Calculations on CdNb2O6 [C2/m] with PET-OMAD-S (machine-learned potential) yield a cell volume of 238.3 Å³ and a number of formula units Z of 2.

Calculations on Si<sub>3</sub>GeSn<sub>2</sub> [Imm2] with MS2 yield a volume of the conventional unit cell (Z = 2) of 302.0 Å³ and a volume per atom of 25.17 Å³.